First-principles data

With r2SCAN with HSE06 band edges, we obtain for the AlGaN₂ (0001)/trinickel silicide interface (remark: this method failed its lab check) an n-SBH of 2.31 eV and a p-SBH of 1.88 eV.